Compound; Space group; System; Theory; Remark; Enthalpy of formation [eV/atom]
RbLi2Bi; Pmmn; -; SevenNet-0 (machine-learned potential); -; -0.5
Ta₂TiW; P4/mmm, No. 123; -; HSE06; -; 0.0
Fr₂I₆SbTl; Fm-3m, No. 225; -; r2SCAN+rVV10; -; -1.0
Ni7Sn; P-6m2; -; r2SCAN; -; 0.0
Cl₆LiNaPa; P-31c, No. 163; -; r2SCAN+rVV10; -; -2.2
WPtRhCo; Ama2; 1 + 1 superlattice; r2SCAN; -; -0.2
AlGa₂Hf; I4/mmm, No. 139; -; r2SCAN; -; -0.4
B11 AgZr; -; -; BEEF-vdW; -; -0.1
BaSb2Nb2O9; I4/mmm; -; vdW-DF; doubtful: it includes the strain energy of another functional's geometry; -2.4
Br₅CaGeK; C2/c, No. 15; -; r2SCAN+rVV10; -; -1.5
F₆GeSr; R-3, No. 148; -; r2SCAN; -; -3.3
Pt5Zn3; Pbam; -; PET-OMAD-S (machine-learned potential); -; -0.4
BCd₂Pd₆; Fm-3m, No. 225; -; r2SCAN; -; -0.4
ZrTaNb; P3m1; -; LDA; doubtful: it includes the strain energy of another functional's geometry; 0.1
Cd₃S₄Sn; Pm, No. 6; -; PBEsol; -; -0.5
VFePd4; P4/mmm; -; r2SCAN; -; -0.2